When orthorhombic Fe2IrZn (No. 65) (spins up-up-down) is calculated with LDA, the net magnetic moment μ is 0.37 μB per atom.